Simulation summary

When CaMg14CrO16 (space group Pmmm) is calculated with r2SCAN+U, the cell volume is 310.7 Å³ and the number of formula units Z is 1. When monoclinic SrWBS5 (space group C2/m) is calculated with DFT-r2SCAN, the cell volume (32 atoms) is 704.0 Å³ and the volume per atom is 22.00 Å³. When triclinic La4Te2SeS5 (space group P1) is calculated with DFT-PBEsol, the cell volume is 296.6 Å³ and the number of formula units Z is 1. When monoclinic HfTiTe3 (space group P2_1/m) is calculated with SOGGA, the cell volume (Z = 2) is 245.1 Å³. When cubic Sc6TaVO2 (space group Fm-3m) is calculated with DFT (LDA), the cell volume (40 atoms) is 638.3 Å³. When K3Bi4Te8 (space group R-3m) is calculated with DFT-r2SCAN, the cell volume (hexagonal axes, 45 atoms) is 1722 Å³ and the volume per atom is 38.26 Å³. When PbFCl-type BaFBr is calculated with DFT-PBE, the cell volume is 158.5 Å³ and the number of atoms in the cell is 6. When α-GeS is calculated with DFT (LDA), the cell volume (8 atoms) is 155.7 Å³. We ran DFT-r2SCAN on monoclinic Na2ZnSiO4 (space group Pc) and found that its cell volume (16 atoms) is 199.5 Å³. We ran DFT-r2SCAN on TiFeRhSn (space group F-43m) and found that its cell volume (16 atoms) is 240.8 Å³ and its volume per atom is 15.05 Å³. When cubic Nb7Ge (space group Pm-3) is calculated with PET-OMat-S (machine-learned potential), the cell volume (8 atoms) is 145.0 Å³. We ran SevenNet-0 (machine-learned potential) on tetragonal BaSrHf2O6 (space group P4/mmm) and found that its cell volume is 145.1 Å³ and its number of formula units Z is 1.